DFT results

Ba₂PdPtIn₄ intermetallic (#38), (001) slab, half a layer of Ba termination above 2 In and Pd by r²SCAN => work function Φ 2.73 eV
Ta2C (P-31m), (10-10) surface, 7.8 Å film by PBEsol => work function Φ 3.60 eV
Mn₃Fe intermetallic (#71), (100) slab by r²SCAN => work function Φ 3.82 eV
Ti4CO (I41md), (101) surface, ending in Ti over Ti2C, Ti and C by r²SCAN => work function Φ 4.34 eV
ScIr3Si7 (R-3c), (0001) surface, ending in Sc over 3 Si by r²SCAN => work function Φ 3.98 eV
Ti₂Pd₂In intermetallic, (100) film, about 11 Å thick (on the ordered crystal's own axes), with Cu for the outermost Pd by PBEsol (remark: doubtful: the cells may be in different spin or electronic states, so their differences needn't come from the stated change) => work function Φ 3.88 eV
Co₂NiAl₅ intermetallic (#107), (100) slab, 9.9 Å film by HSE06 => work function Φ 4.55 eV
Ba₇Al₁₃ intermetallic (#164), (10-10) slab, Ba₂Al (out of Ba₃Al) termination above 2 Al by r²SCAN => work function Φ 2.38 eV
YAg₂GaAl intermetallic (#129), (100) slab, 4.1 Å film by optB88-vdW => work function Φ 3.99 eV
Y2PdAs2 (P63mc), (10-10) surface, 7.4 Å film by r²SCAN+D3(BJ) => work function Φ 3.60 eV
Heusler GaMnCo₂(210) surface (#225) by r²SCAN => work function Φ 4.31 eV
Ti₈W₇ intermetallic (#136), (001) slab by r²SCAN => work function Φ 3.76 eV